TiSrO3 in R-3c, mobile electrons
functional: HSE06+SOC
(PF/τ)_max (300 K, abs(S) ≥ 100 μV/K): 24 ×10¹⁰ W/(m K² s)

Ag2InAlSe4 in I-4, holes
functional: HSE06+SOC
(PF/τ)_max (300 K, abs(S) ≥ 100 μV/K): 11 ×10¹⁰ W/(m K² s)

HfNI in R-3m, mobile electrons
functional: HSE06+SOC
maximum power factor divided by relaxation time at 300 K: 12 ×10¹⁰ W/(m K² s)
maximum power factor divided by relaxation time at 600 K: 24 ×10¹⁰ W/(m K² s)
maximum power factor divided by relaxation time at 900 K: 36 ×10¹⁰ W/(m K² s)

Ag2SO4 in I-42m, holes
functional: HSE06+SOC
maximum power factor divided by relaxation time at 300 K: 4.5 ×10¹⁰ W/(m K² s)
maximum power factor divided by relaxation time at 600 K: 12 ×10¹⁰ W/(m K² s)
maximum power factor divided by relaxation time at 900 K: 21 ×10¹⁰ W/(m K² s)